Computed values

Compound, Space group, Functional, Remark, Result
Li4FeN2 (lithium nitridoferrate(II)), C2/m, r2SCAN, -, unit cell volume 288.7 Å³; number of atoms in the cell 28
Zr-Sc-Fe-Pd compound ZrScFePd, I4/mmm, HSE06, doubtful, unit cell volume 286.8 Å³; number of formula units Z 4